Computed values

CsRb$_{2}$Cl$_{3}$ in P$\bar{3}$m1, no. 164; PET-MAD-S 1.6 (machine-learned potential); conventional cell volume (Z = 1): 229.4 Å³
SrCO$_{3}$ (strontium carbonate) in Pnma, no. 62; DFT-PBE; conventional cell volume (20 atoms): 298.5 Å³